compound & symmetry & theory & result \\
\hline
Cs1 Rh1 Se2 & R3m & r²SCAN & unit-cell volume (hexagonal axes, Z = 3) 307.9 Å³ \\
CuPt-ordered GaAs$_{0.5}$P$_{0.5}$ & - & r2SCAN+rVV10 & unit-cell volume (hexagonal axes) 255.1 Å³; number of atoms in the cell 12 \\
B4 Pb2 Zr3 & P$\bar{6}$m2 & r²SCAN & unit-cell volume 138.9 Å³; number of formula units Z 1 \\
ScAl3N4 & Pm-3m & HSE & unit-cell volume 72.96 Å³; number of formula units Z 1 \\
Co4 Fe3 Ni4 Pd4 Pt5 & I4mm & PET-OMat-S (machine-learned potential) & unit-cell volume 527.2 Å³; number of atoms in the cell 40 \\
ordered Zr$_{0.5}$Ti$_{0.5}$Si$_{2}$ & C2/m & r²SCAN & unit-cell volume 372.8 Å³; number of atoms in the cell 24; volume per atom 15.53 Å³ \\
Ba1 Mg2 S3 & Immm & r²SCAN & unit-cell volume 276.8 Å³; number of formula units Z 2; volume per atom 23.06 Å³ \\
Am4 Ce6 O19 & Cm & r²SCAN & unit-cell volume (58 atoms) 808.5 Å³ \\
Ba1 O6 Pb1 Sn2 & Pmm2 & GGA-PBEsol & unit-cell volume (10 atoms) 139.2 Å³ \\
molybdenum ditelluride (MoTe$_{2}$) & P$\bar{6}$m2 & rev-vdW-DF2 & unit-cell volume 85.01 Å³; number of formula units Z 1 \\
Ge4 In1 Ni3 Y2 & P$\bar{4}$m2 & MACE-MPA-0 (machine-learned potential) & unit-cell volume (Z = 1) 175.2 Å³ \\
B2 Co2 Ni1 & Pnnm & r²SCAN & unit-cell volume (20 atoms) 166.8 Å³; volume per atom 8.340 Å³ \\